First-principles data

η-AuSn4 (space group Ccce), +0.8% biaxial strain in the (001) plane / r²SCAN / longest distance from Au to its first shell of neighbours: 2.907 Å / strain normal to the (001) plane: -0.720 %
YAu₂Zn₅ (space group Immm), -0.75% equibiaxial strain in (001) / r²SCAN / longest distance from Au to its first shell of neighbours: 2.682 Å / strain normal to the (001) plane: 0.714 %